DFT results

Q: What does DFT-r2SCAN give for Li4TaO5 (I4/m, #87) (remark: with most of the surface rearranged)?
A: The elongation of the crystal's equilibrium form is 1.06, the particle flatness (Wulff model) is 1, the Wulff area fraction of the main facet family is 51 %, the average surface energy of the equilibrium crystal shape is 0.478 J/m², the energy of formation of a 5 nm nanocrystal is -2.341 eV per atom and the particle sphericity from the Wulff construction is 0.89.

Q: What does DFT-r2SCAN give for LaNiIrAl5 (Imm2, #44)?
A: The 5d orbital population per Ir atom (occupied states) is 8.2, the occupied Ir 5d band center relative to the Fermi level is -3.34 eV, the 3p orbital population per Al atom (occupied states) is 2.1 and the occupied Al 3p band center relative to the Fermi level is -3.50 eV.

Task: estimate the DFT-r2SCAN result for La5In2Si (Pbam, #55).
Answer: reflectance (λ = 450 nm) 52 %, reflectance (λ = 550 nm) 55 %, reflectance (λ = 633 nm) 56 % and reflectance (λ = 650 nm) 56 %

Q: What does DFT-r2SCAN give for Sc2CoNiAl4 (Amm2, #38)?
A: The E_f is -0.60 eV per atom.

Q: What does DFT-r2SCAN give for HfZrRu (I4mm, #107)?
A: The electronic DOS at the Fermi energy is 0.91 per eV per atom.

Task: estimate the r2SCAN+U shifted to the HSE06 gap result for Cu3FeCmTi3O12 (R-3).
Answer: static refractive index n(0) 2.41, electronic dielectric constant 5.80, 589 nm refractive index 2.54, long-wavelength birefringence 0.020, birefringence Δn at 589 nm 0.020 and Abbe coefficient 12

Task: estimate the SevenNet-l3i5+D3(BJ) (machine-learned potential) result for K2CaI4 (C2/m, #12) (remark: doubtful: it relaxed to a cell whose proportions differ from the given one's by over 8%).
Answer: ΘD (elastic) 134.4 K

Task: estimate the the study of doping limits (r2SCAN, against HSE06's band edges) result for chalcopyrite BeSnP2.
Answer: p-type doping limit above the VBM -0.08 eV and n-type doping limit below the conduction band minimum -0.02 eV

Task: estimate the r2SCAN+rVV10 result for C9H11AlO2S (P-1, #2).
Answer: energy above the ground-state hull 262 meV/atom, cohesive energy (E_coh) 4.78 eV per atom and mass per unit volume 1.41 g/cm³

Q: What does DFT-r2SCAN give for VCo5Al4 (P4/mmm, #123)?
A: The 3d orbital population per V atom (occupied states) is 3.9, the occupied V 3d band center relative to the Fermi level is -2.42 eV, the 3d orbital population per Co atom (occupied states) is 8.0, the occupied Co 3d band center relative to the Fermi level is -2.12 eV, the 3p orbital population per Al atom (occupied states) is 2.4 and the occupied Al 3p band center relative to the Fermi level is -4.24 eV.

Q: What does rVV10+U give for Sr2FeO3H (Immm, #71)?
A: The mean density of states in a window of roughly ±0.2 eV centred on EF is 0.054 states/eV per atom, the spin polarization ratio near the Fermi energy is -55.04 % and the maximum site-projected spin moment is 4.303 μB.

Task: estimate the r2SCAN+rVV10 result for amorphous Sn45Si29Ga26 oxide (remark: a learned potential made the glass; this method failed its lab check; its conductivities tend to be low).
Answer: kAF (T = 300 K) 0.649 W/(m·K) and Dth at 300 K 0.294 mm²/s

Q: What does DFT-r2SCAN give for Sr2La8GeSi5O26 (P1, #1)?
A: The total magnetic moment per atom is 0.00 μB/atom.

Task: estimate the r2SCAN and r2SCAN+rVV10 result for Cu2InAlTe4 (I-4, #82) (remark: signs depend on the cell's orientation).
Answer: ionic contribution to the clamped EO tensor element r63 -0.65 pm/V, ionic contribution to the clamped EO tensor element r41 -0.51 pm/V, ionic contribution to the clamped EO tensor element r13 -0.12 pm/V and ionic contribution to the clamped EO tensor element r51 -0.18 pm/V

Task: estimate the SevenNet-0 (machine-learned potential) result for Ta2V3 (Fmmm, #69).
Answer: min. optical phonon freq. at Γ (imag. as negative) 45.18 cm^-1

Task: estimate the DFT-r2SCAN result for the (201) surface of Y2Zr2N3 (C2/m).
Answer: E_surf 1.70 J/m²

Task: estimate the HSE06 with spin-orbit coupling result for K4Pd2PoSe2S (Cm, #8).
Answer: HSE06 band-gap energy (SOC included) 0.94 eV, VB-edge spin splitting Δv from HSE06 297 meV, coefficient of the k-linear term in the valence-band-edge spin splitting calculated with HSE06 1.70 eV Å, Rashba character of the spin texture around the valence band maximum in HSE06 51 %, HSE06 share of the spin texture along one axis near the VBM 100 % and HSE06 overall share of valence-band-edge spins along a single axis 100 %

Task: estimate the DFT-r2SCAN result for Sr2Au5Ge (I4mm, #107).
Answer: Ge NQCC (absolute value) 7.26 MHz and highest zero-field quadrupole resonance frequency of the Ge nuclei 1.21 MHz

Q: What does DFT-PBEsol give for ZnAlSbS (R3m, #160)?
A: The min. optical phonon freq. at Γ (imag. as negative) is 53.85 cm^-1.

Q: What does DFT-r2SCAN give for GaAl2NP2 (Imm2, #44) (at p = 6 GPa)?
A: The min. optical phonon freq. at Γ (imag. as negative) is 144.4 cm^-1, the average lattice thermal conductivity at 300 K is 37.63 W/(m·K) and the directionally averaged lattice thermal conductivity at 300 K without isotope scattering is 38.56 W/(m·K).

Task: estimate the DFT (LDA) result for Sr2CaB2Se6 (C2/m, #12).
Answer: directional harmonic mean hole mass ⟨1/mh*⟩⁻¹ 0.536 m₀

Task: estimate the DFT-r2SCAN result for Sm2OSeF2 (P63/m).
Answer: dimensionless Fröhlich coupling strength for electrons 2.25, Eb (electron polaron) 104 meV, electron polaron mass 1.0 m₀ and ⟨ħω_LO⟩ 45 meV

Task: estimate the DFT-r2SCAN result for Y5MgCu4 (P4/mmm, #123).
Answer: 4d orbital population per Y atom (occupied states) 2.3, occupied Y 4d band center relative to the Fermi level -1.82 eV, 3d orbital population per Cu atom (occupied states) 9.7 and occupied Cu 3d band center relative to the Fermi level -3.15 eV

Q: What does DFT-r2SCAN give for FeNi2Pd5 (Pbam, #55)?
A: The site-projected magnetic moment of Fe is 3.48 μB and the site-projected magnetic moment of Ni is 0.97 μB.